Computed values

At the r²SCAN+rVV10 level, amorphous Sn71Al19Ga10 oxide (remark: a learned potential made the glass) shows a density (d) of 5.995 g/cm^3, a Young's modulus E of 140.976 GPa, a mean cationic coordination number ⟨CN⟩ of 5.591, an average nearest-neighbor bond length of 2.016 Å and a formation energy of -2.007 eV per atom.